Task: estimate the r²SCAN+SOC result for Cs2PdI2Cl4 in I4/mmm, no. 139 (remark: The undoped crystal's own electrons and holes change the coefficient by 10 μV/K or more up to 10¹⁸ per cm³ at 600 K and up to 10¹⁹ at 900 K, and the second set's often at heavier doping and lower temperature too. Those values, of which some even have their sign reversed, hang on the gap, and on giving electrons and holes the same relaxation time. r2SCAN usually makes a gap too narrow. HSE06 gives these bands a gap of 1.30 eV).
Answer: undoped Seebeck coefficient with scattering by density of states (600 K) -597 μV/K and undoped Seebeck coefficient with scattering by density of states (900 K) -440 μV/K

Task: estimate the r²SCAN+SOC result for Hg2CdSe3 in Cc, no. 9 (remark: The undoped crystal's own electrons and holes change the coefficient by 10 μV/K or more up to 10¹⁹ per cm³ at 300 K, up to 10²⁰ at 600 K and up to 10²⁰ at 900 K, and the second set's often at heavier doping and lower temperature too. Those values, of which some even have their sign reversed, hang on the gap, and on giving electrons and holes the same relaxation time. r2SCAN can close a real gap).
Answer: undoped Seebeck coefficient with scattering by density of states (300 K) -51 μV/K, undoped Seebeck coefficient with scattering by density of states (600 K) -42 μV/K and undoped Seebeck coefficient with scattering by density of states (900 K) -37 μV/K

Task: estimate the r²SCAN+SOC result for pyrite-type zinc diselenide in Pa-3, no. 205 (remark: The undoped crystal's own electrons and holes change the coefficient by 10 μV/K or more up to 10¹⁸ per cm³ at 900 K, and the second set's often at heavier doping and lower temperature too. Those values hang on the gap, and on giving electrons and holes the same relaxation time. r2SCAN usually makes a gap too narrow. HSE06 gives these bands a gap of 1.64 eV).
Answer: undoped Seebeck coefficient with scattering by density of states (600 K) 361 μV/K and undoped Seebeck coefficient with scattering by density of states (900 K) 333 μV/K

Task: estimate the r²SCAN+SOC result for CdO in Pm-3m (remark: The undoped crystal's own electrons and holes change the coefficient by 10 μV/K or more up to 10²¹ per cm³ at 300 K, up to 10²¹ at 600 K and up to 10²¹ at 900 K, and the second set's often at heavier doping and lower temperature too. Those values hang on the overlap, and on giving electrons and holes the same relaxation time. r2SCAN can close a real gap. HSE06 gives these bands no gap).
Answer: undoped Seebeck coefficient with scattering by density of states (300 K) -110 μV/K, undoped Seebeck coefficient with scattering by density of states (600 K) -53 μV/K and undoped Seebeck coefficient with scattering by density of states (900 K) -36 μV/K

Task: estimate the r²SCAN+SOC result for CaAg2O4 in I41/a, no. 88 (remark: The undoped crystal's own electrons and holes change the coefficient by 10 μV/K or more up to 10¹⁸ per cm³ at 900 K, and the second set's often at heavier doping and lower temperature too. Those values hang on the gap, and on giving electrons and holes the same relaxation time. r2SCAN usually makes a gap too narrow. HSE06 gives these bands a gap of 2.48 eV).
Answer: undoped Seebeck coefficient with scattering by density of states (900 K) -727 μV/K

Task: estimate the HSE06+SOC result for YSeS in Immm, no. 71.
Answer: undoped Seebeck coefficient with scattering by density of states (600 K) -773 μV/K and undoped Seebeck coefficient with scattering by density of states (900 K) -619 μV/K

Q: What does HSE06+SOC give for Ca3Al2Si2 in Immm?
A: The undoped Seebeck coefficient with scattering by density of states (300 K) is -8 μV/K and the undoped Seebeck coefficient with scattering by density of states (600 K) is -9 μV/K.

Task: estimate the r²SCAN+SOC result for AuGaO2 in R-3m (remark: The undoped crystal's own electrons and holes change the coefficient by 10 μV/K or more up to 10¹⁸ per cm³ at 300 K, up to 10²⁰ at 600 K and up to 10²⁰ at 900 K, and the second set's often at heavier doping and lower temperature too. Those values hang on the gap, and on giving electrons and holes the same relaxation time. r2SCAN usually makes a gap too narrow. HSE06 gives these bands a gap of 0.94 eV).
Answer: undoped Seebeck coefficient with scattering by density of states (300 K) -286 μV/K, undoped Seebeck coefficient with scattering by density of states (600 K) -182 μV/K and undoped Seebeck coefficient with scattering by density of states (900 K) -147 μV/K

Q: What does r²SCAN+SOC give for K3AuGe4 in Pmmn, no. 59 (remark: The undoped crystal's own electrons and holes change the coefficient by 10 μV/K or more up to 10¹⁸ per cm³ at 900 K, and the second set's often at heavier doping and lower temperature too. Those values hang on the gap, and on giving electrons and holes the same relaxation time. r2SCAN usually makes a gap too narrow. HSE06 gives these bands a gap of 1.13 eV)?
A: The undoped Seebeck coefficient with scattering by density of states (600 K) is -143 μV/K and the undoped Seebeck coefficient with scattering by density of states (900 K) is -45 μV/K.

Q: What does r²SCAN+SOC give for Ba2SrTe3 in P-3m1?
A: The undoped Seebeck coefficient with scattering by density of states (900 K) is -330 μV/K.

Q: What does HSE06+SOC give for Ag2TeS in Cmc21, no. 36?
A: The undoped Seebeck coefficient with scattering by density of states (300 K) is -2 μV/K, the undoped Seebeck coefficient with scattering by density of states (600 K) is -3 μV/K and the undoped Seebeck coefficient with scattering by density of states (900 K) is -2 μV/K.

Q: What does HSE06+SOC give for GaAlSb2 in I-42d, no. 122?
A: The undoped Seebeck coefficient with scattering by density of states (600 K) is 100 μV/K and the undoped Seebeck coefficient with scattering by density of states (900 K) is 159 μV/K.

Q: What does r²SCAN+SOC give for PdGeSeS2 in C2/m, no. 12 (remark: The undoped crystal's own electrons and holes change the coefficient by 10 μV/K or more up to 10¹⁸ per cm³ at 900 K, and the second set's often at heavier doping and lower temperature too. Those values hang on the gap, and on giving electrons and holes the same relaxation time. r2SCAN usually makes a gap too narrow)?
A: The undoped Seebeck coefficient with scattering by density of states (600 K) is -622 μV/K and the undoped Seebeck coefficient with scattering by density of states (900 K) is -452 μV/K.

Q: What does HSE06+SOC give for IrPTe in Pbca, no. 61?
A: The undoped Seebeck coefficient with scattering by density of states (900 K) is -548 μV/K.

Q: What does r²SCAN+SOC give for CdS in P63mc?
A: The undoped Seebeck coefficient with scattering by density of states (900 K) is -881 μV/K.

Q: What does r²SCAN+SOC give for trigonal selenium (remark: The undoped crystal's own electrons and holes change the coefficient by 10 μV/K or more up to 10¹⁸ per cm³ at 900 K, and the second set's often at heavier doping and lower temperature too. Those values hang on the gap, and on giving electrons and holes the same relaxation time. r2SCAN usually makes a gap too narrow. HSE06 gives these bands a gap of 1.54 eV)?
A: The undoped Seebeck coefficient with scattering by density of states (600 K) is -816 μV/K and the undoped Seebeck coefficient with scattering by density of states (900 K) is -507 μV/K.

Task: estimate the r²SCAN+SOC result for HoB4 in P4/mbm (remark: The undoped crystal's own electrons and holes change the coefficient by 10 μV/K or more up to 10²¹ per cm³ at 300 K, up to 10²¹ at 600 K and up to 10²¹ at 900 K, and the second set's often at heavier doping and lower temperature too. Those values hang on the overlap, and on giving electrons and holes the same relaxation time. r2SCAN can close a real gap).
Answer: undoped Seebeck coefficient with scattering by density of states (300 K) 2 μV/K, undoped Seebeck coefficient with scattering by density of states (600 K) -3 μV/K and undoped Seebeck coefficient with scattering by density of states (900 K) -6 μV/K

Task: estimate the r²SCAN+SOC result for silver indium sulfide in Pna21, no. 33 (remark: The undoped crystal's own electrons and holes change the coefficient by 10 μV/K or more up to 10¹⁸ per cm³ at 900 K, and the second set's often at heavier doping and lower temperature too. Those values hang on the gap, and on giving electrons and holes the same relaxation time. r2SCAN usually makes a gap too narrow. HSE06 gives these bands a gap of 1.61 eV).
Answer: undoped Seebeck coefficient with scattering by density of states (600 K) -783 μV/K and undoped Seebeck coefficient with scattering by density of states (900 K) -507 μV/K

Q: What does r²SCAN+SOC give for Ba3Ga2Sb4 in C2/m (remark: The undoped crystal's own electrons and holes change the coefficient by 10 μV/K or more up to 10²⁰ per cm³ at 300 K, up to 10²¹ at 600 K and up to 10²¹ at 900 K, and the second set's often at heavier doping and lower temperature too. Those values, of which some even have their sign reversed, hang on the overlap, and on giving electrons and holes the same relaxation time. r2SCAN can close a real gap. HSE06 gives these bands no gap)?
A: The undoped Seebeck coefficient with scattering by density of states (300 K) is -11 μV/K, the undoped Seebeck coefficient with scattering by density of states (600 K) is -36 μV/K and the undoped Seebeck coefficient with scattering by density of states (900 K) is -51 μV/K.

Task: estimate the HSE06+SOC result for Ag3Bi3TiS8 in R-3m, no. 166.
Answer: undoped Seebeck coefficient with scattering by density of states (600 K) 620 μV/K and undoped Seebeck coefficient with scattering by density of states (900 K) 472 μV/K

Q: What does HSE06+SOC give for CuGa2AsTe2 in I-4m2?
A: The undoped Seebeck coefficient with scattering by density of states (600 K) is -622 μV/K and the undoped Seebeck coefficient with scattering by density of states (900 K) is -404 μV/K.

Task: estimate the r²SCAN+SOC result for LaIr4B4 in P42/n, no. 86 (remark: The undoped crystal's own electrons and holes change the coefficient by 10 μV/K or more up to 10²¹ per cm³ at 300 K, up to 10²¹ at 600 K and up to 10²¹ at 900 K, and the second set's often at heavier doping and lower temperature too. Those values, of which some even have their sign reversed, hang on the overlap, and on giving electrons and holes the same relaxation time. r2SCAN can close a real gap. HSE06 gives these bands no gap).
Answer: undoped Seebeck coefficient with scattering by density of states (300 K) 7 μV/K, undoped Seebeck coefficient with scattering by density of states (600 K) 11 μV/K and undoped Seebeck coefficient with scattering by density of states (900 K) 6 μV/K

Task: estimate the HSE06+SOC result for SrBiO3 in R-3c, no. 167.
Answer: undoped Seebeck coefficient with scattering by density of states (300 K) 3 μV/K, undoped Seebeck coefficient with scattering by density of states (600 K) 3 μV/K and undoped Seebeck coefficient with scattering by density of states (900 K) 3 μV/K

Q: What does r²SCAN+SOC give for ErBi2O4Cl in P4/mmm?
A: The undoped Seebeck coefficient with scattering by density of states (900 K) is -968 μV/K.